DFT results

1. Ir4Sc7Y3 (C2/m): r²SCAN Y 4d PDOS per atom integrated over occupied states 2.0, band center ε_4d − EF of occupied Y states -2.00 eV, Sc 3d PDOS per atom integrated over occupied states 1.8, band center ε_3d − EF of occupied Sc states -1.82 eV, Ir 5d PDOS per atom integrated over occupied states 8.2, band center ε_5d − EF of occupied Ir states -2.82 eV
2. AlNiGd (P-62m): r²SCAN Im ε_inter at ħω = 0.5 eV 73, Im ε_inter at ħω = 0.75 eV 59, Im ε_inter at ħω = 1 eV 31, Im ε_inter at ħω = 1.25 eV 22, Im ε_inter at ħω = 1.5 eV 22, Im ε_inter at ħω = 2 eV 21
3. Zn4Pd4Y3 (Immm): r²SCAN electric field gradient Vzz at Zn -2.92 ×10²¹ V/m², EFG asymmetry parameter η at the Zn site 0.00, Zn quadrupolar coupling constant CQ (absolute value) 8.62 MHz, highest Zn NQR frequency 2.59 MHz
4. Ti2BaO5(100) (C2/m), top layer O, then TiO, from the bulk band edges: HSE surface electron affinity 3.40 eV
5. Pnma Ir2Si(001) on I4/mmm Pt2Si(101): r²SCAN+rVV10 work of separation 2.92 J/m2, minimum atom–atom distance between film and substrate 2.35 Å, work function of Ir2Si minus that of Pt2Si 0.0383 eV
6. V2MnRh3 (Cmmm): r²SCAN 44 component of the elastic stiffness tensor in Voigt notation 126 GPa, 55 component of the elastic stiffness tensor in Voigt notation 132 GPa, 66 component of the elastic stiffness tensor in Voigt notation 153 GPa
7. Ir7MnLa16O48 (P-1): r²SCAN mass per unit volume 6.96 g/cc, energy relative to competing phases 19 meV per atom, E_coh per atom 6.00 eV/atom, D(EF) 0.23 per eV per atom
8. YRh5 on ZnO(10-10): r²SCAN with HSE06 band edges (remark: this method failed its lab check) n-type barrier height -0.15 eV, p-type barrier height 2.65 eV
9. Mg2Ca6O (Fm-3m): r²SCAN real part of the dielectric function at 633 nm -6.5, imaginary part of the dielectric function at 633 nm 8.6
10. TiNBr on ZrNBr: r²SCAN+rVV10 with HSE06 band edges Ec(TiNBr) - Ec(ZrNBr) -0.929 eV
11. GaNiY(100) (Pnma), top layer Ga, then Ni and, on the other side, top layer Y, then Y: r²SCAN average surface energy of the two slab faces 1.52 J/m2, half the trace of the mean surface stress tensor (tensile positive) 1.0 N/m
12. Sc2Cu3YS6 (Pnma): r²SCAN mass per unit volume 4.09 g/cc, energy relative to competing phases 13 meV per atom, E_coh per atom 4.98 eV/atom